Computed values

Calculations on Sr₂AuScO₄ (Pbcn) with DFT (r2SCAN) yield a formation energy from the elements of -2.74 eV atom⁻¹.
With hybrid DFT (HSE06), we obtain for NdPaC2 (R-3m) a formation energy from the elements of -0.42 eV atom⁻¹.
Calculations on Sr2GaN (Pnma) with r²SCAN+rVV10 yield a formation energy from the elements of -0.68 eV atom⁻¹.
With r²SCAN+U, we obtain for KTlCu2F6 (I422) a formation energy from the elements of -2.17 eV atom⁻¹.